Calculated properties

| Compound | Symmetry | Method | Result |
|---|---|---|---|
| In2GaAs3 | P3m1 | DFT (PBEsol) | unit-cell volume 158.4 Å³; number of atoms in the cell 6 |
| hexagonal ReNi₂Ir₃ | P6̄2m, hexagonal | DFT (r2SCAN) | unit-cell volume (Z = 1) 78.78 Å³ |